First-principles data

Task: estimate the DFT (r2SCAN) result for Pb₃Se₂Te [P2/m].
Answer: volume of the unit cell (Z = 2) 375.5 Å³

Q: What does DFT (PBEsol) give for Cu3Sb [Fm-3m]?
A: The volume of the unit cell is 230.1 Å³, the number of formula units Z is 4 and the volume per atom is 14.38 Å³.

Task: estimate the DFT (PBEsol) result for α-cristobalite BeF₂ [P4₁2₁2].
Answer: volume of the unit cell (Z = 4) 152.9 Å³

Task: estimate the DFT (r2SCAN) result for alpha-Zr.
Answer: volume of the unit cell (2 atoms) 46.84 Å³

Q: What does PET-OMAD-S (machine-learned potential) give for CaF2-type PtGa₂?
A: The volume of the unit cell (12 atoms) is 207.4 Å³.

Q: What does vdW-DF-cx give for TiS₃ [P2₁/m]?
A: The volume of the unit cell (8 atoms) is 144.2 Å³.

Q: What does DFT (PBEsol) give for CsPbBr₃ [R-3c]?
A: The volume of the unit cell (hexagonal axes, Z = 6) is 1183 Å³ and the volume per atom is 39.45 Å³.

Task: estimate the r²SCAN+U result for LiInMo₃O₈ [P3m1].
Answer: volume of the unit cell 143.4 Å³, number of formula units Z 1 and volume per atom 11.03 Å³

Task: estimate the PBE+D3(BJ) result for VSnSe4 [P2/m].
Answer: volume of the unit cell (6 atoms) 134.2 Å³

Task: estimate the DFT (PBEsol) result for Pd₇BiTe₂ [I4/mmm].
Answer: volume of the unit cell (Z = 2) 369.0 Å³ and volume per atom 18.45 Å³

Task: estimate the DFT (r2SCAN) result for Ti₅Al₂C₃ [R-3m].
Answer: volume of the unit cell (hexagonal axes, 30 atoms) 394.5 Å³

Q: What does PET-OMat-S (machine-learned potential) give for AuNiSn4 [P4/mmm]?
A: The volume of the unit cell (6 atoms) is 141.0 Å³ and the volume per atom is 23.50 Å³.

Q: What does DFT (r2SCAN) give for TiW₅PtAl [Pmm2]?
A: The volume of the unit cell is 124.5 Å³ and the number of formula units Z is 1.

Task: estimate the DFT (PBEsol) result for Nb₄WSi₅ [R-3m].
Answer: volume of the unit cell (hexagonal axes, 30 atoms) 489.9 Å³

Task: estimate the r²SCAN+rVV10 result for K3SI [Pm-3m].
Answer: volume of the unit cell 209.4 Å³ and number of formula units Z 1

Q: What does DFT (r2SCAN) give for NbMoInC [P-3m1]?
A: The volume of the unit cell is 121.7 Å³ and the number of formula units Z is 2.

Task: estimate the DFT (r2SCAN) result for MgCrPt₄ [P4/mmm].
Answer: volume of the unit cell (Z = 2) 180.6 Å³

Q: What does r²SCAN+D3(BJ) give for Hf₂Se₃ [C2/m]?
A: The volume of the unit cell is 442.2 Å³ and the number of formula units Z is 4.

Q: What does MACE-MPA-0 (machine-learned potential) give for LiHfPtIn [F-43m]?
A: The volume of the unit cell (16 atoms) is 272.7 Å³ and the volume per atom is 17.04 Å³.

Q: What does DFT-LDA give for Zr₂Sn [I4/mmm]?
A: The volume of the unit cell is 260.3 Å³ and the number of formula units Z is 4.

Task: estimate the DFT (PBE) result for CdZnS2 [P3m1].
Answer: volume of the unit cell 92.24 Å³, number of atoms in the cell 4 and volume per atom 23.06 Å³

Task: estimate the DFT (r2SCAN) result for TaNbV₂N₄ [Pmm2].
Answer: volume of the unit cell 77.92 Å³ and number of atoms in the cell 8

Q: What does r²SCAN+U give for Ra₂AcUO₆ [Fm-3m]?
A: The volume of the unit cell is 773.2 Å³ and the number of formula units Z is 4.

Q: What does r²SCAN+rVV10 give for NaNi₂S₂ [I4/mmm]?
A: The volume of the unit cell is 160.0 Å³, the number of formula units Z is 2 and the volume per atom is 16.00 Å³.

Q: What does r²SCAN+rVV10 give for Na₂TiBr₆ [R-3]?
A: The volume of the unit cell (hexagonal axes) is 761.7 Å³ and the number of atoms in the cell is 27.

Task: estimate the DFT (r2SCAN) result for LiAgIn₂SeS₃ [P1].
Answer: volume of the unit cell (8 atoms) 196.3 Å³ and volume per atom 24.54 Å³

Task: estimate the DFT (r2SCAN) result for Nb₂ReRuAu₂ [P4mm].
Answer: volume of the unit cell 99.36 Å³ and number of atoms in the cell 6

Q: What does DFT (r2SCAN) give for SrCaSb [I4/mmm]?
A: The volume of the unit cell (Z = 4) is 415.1 Å³.

Task: estimate the DFT (r2SCAN) result for LiAgSe [Cmme].
Answer: volume of the unit cell (Z = 4) 259.2 Å³

Q: What does DFT (PBEsol) give for La₃Fe₂O₃P₂ [I4/mmm]?
A: The volume of the unit cell is 294.1 Å³, the number of atoms in the cell is 20 and the volume per atom is 14.70 Å³.

Q: What does rVV10 give for Mo₃S₃Se₂Te [P3m1]?
A: The volume of the unit cell (Z = 1) is 185.4 Å³.

Task: estimate the SevenNet-0+D3(BJ) (machine-learned potential) result for CaPbHf₂O₆ [P4/mmm].
Answer: volume of the unit cell (Z = 1) 138.6 Å³